Computed values

Within rVV10, Cu3GeO4 (Cm) is found to have a cell volume V (16 atoms) of 186.2 Å³.
RbHf5Zr2N8 (P-6m2) was studied in r²SCAN, where its unit cell volume equals 203.8 Å³ and its number of atoms in the cell equals 16.
RaIn4Se7 (Pc) was studied in r²SCAN, where its cell volume V equals 759.6 Å³, its number of atoms in the cell equals 24 and its volume per atom equals 31.65 Å³.
Be5Zr (P6/mmm) was studied in vdW-DF-cx, where its unit-cell volume (Z = 1) equals 62.65 Å³ and its volume per atom equals 10.44 Å³.
ordered In0.4Ga0.6P (Cm) was studied in PET-MAD-S 1.6 (machine-learned potential), where its unit cell volume (20 atoms) equals 445.8 Å³.
In3AlGa2N6 (P31m) was studied in PET-OMAD-S (machine-learned potential), where its volume of the unit cell equals 159.1 Å³ and its number of atoms in the cell equals 12.
rhombohedral germanium(II) selenide (R3m) was studied in GGA-PBE, where its unit cell volume (hexagonal axes, Z = 3) equals 140.9 Å³.
C16 Al2Cu was studied in GGA-PBEsol, where its volume of the conventional unit cell equals 173.7 Å³, its number of formula units Z equals 4 and its volume per atom equals 14.48 Å³.